DFT results

Compound	Space group	Functional	Remark	Total magnetic moment [μB per formula unit]
CrZn2S4	Aem2	BEEF-vdW	another spin order may be lower	2.00
MoK2Br5I	I4mm	DFT-PBEsol	another spin order may be lower	2.00
MoNaRb2F6	Fm-3m	DFT-r2SCAN	-	0.00
CoZn3O4	Pmn2_1	r2SCAN+U	-	0.00
Sn5Fe	I4/mcm	DFT (LDA)	another spin order may be lower	1.90
OH2I2	P2_1	r2SCAN+D4	-	0.00
MnCr3Si4	R3	DFT-PBEsol	doubtful	1.64
AlDy2Si2	Immm	DFT-r2SCAN	4f moments left out	0.00
Os3LaSi2	P6/mmm	DFT-r2SCAN	the magnetic order is undecided	0.00
FePb2O3Cl	P2/m	PBE+U	-	0.00
Ba4KRbO5	P2/m	r2SCAN+rVV10	-	0.00
AlFe3Ca3NaSi8O24	P1	r2SCAN+U	the magnetic order is undecided	4.0